Al$_{4}$CoHf$_{2}$ in Cm
functional: r2SCAN meta-GGA
remark: doubtful: the result may have an error that comes from the set-up or the analysis
mean radius of the first coordination shell around the hafnium site: 2.959 angstrom